crystal & space group & method & remark & bulk over shear modulus & longitudinal sound speed [km/s] & transverse sound speed [km/s] & mean sound speed [km/s] & Debye temperature [K] & minimum lattice thermal conductivity [W/(m K)] \\
\hline
orthorhombic La₃Sn₂O & Pnma & r²SCAN & metallic, and in good metals electrons carry most of the heat & 2.04 & 3.80 & 2.07 & 2.31 & 219 & 0.45 \\